Simulation summary

Task: estimate the r²SCAN result for AlMgAc3S7 (space group P63).
Answer: unit cell volume 598.6 Å³, number of atoms in the cell 24 and volume per atom 24.94 Å³

Q: What does SevenNet-l3i5+D3(BJ) (machine-learned potential) give for Ti2PbBaO6 (space group P4mm)?
A: The cell volume V (Z = 1) is 129.2 Å³.

Q: What does r²SCAN give for PbZrO4 (space group I-4m2)?
A: The unit cell volume (12 atoms) is 183.0 Å³.

Task: estimate the r2SCAN+D4 result for Ti2RhIrBi2 (space group P-4m2).
Answer: conventional cell volume (Z = 1) 121.1 Å³ and volume per atom 20.18 Å³

Task: estimate the GGA-PBE result for rock-salt ZnS (space group Fm-3m).
Answer: cell volume (8 atoms) 133.0 Å³

Task: estimate the r2SCAN+U result for MoU3Cs2O12 (space group R-3m).
Answer: cell volume V (hexagonal axes) 990.9 Å³ and number of formula units Z 3

Task: estimate the r²SCAN result for HoKO2 (space group R-3m).
Answer: unit cell volume (hexagonal axes) 189.1 Å³, number of formula units Z 3 and volume per atom 15.76 Å³

Q: What does GGA-PBEsol give for Al2SrTe4 (space group I422)?
A: The volume of the unit cell (Z = 2) is 448.3 Å³.